Simulation summary

Crystal	Symmetry	Theory	Unit cell volume (hexagonal axes, 120 atoms) [Å³]
CoAlCrBSe₆	R3, rhombohedral	r²SCAN	2282